Calculations on Cs2KMnF6 in I4/mmm with r2SCAN+U yield a modulus of rigidity of 18.5 GPa, a Young's modulus (Y) of 47.8 GPa, a Poisson's coefficient ν of 0.30, a mass per unit volume of 4.26 g/cm^3, a K of 38.9 GPa and a universal anisotropy factor A<sub>U</sub> of 0.30. In the lab, it shows a density of 4.24 g/cm³ (powder, pycnometry).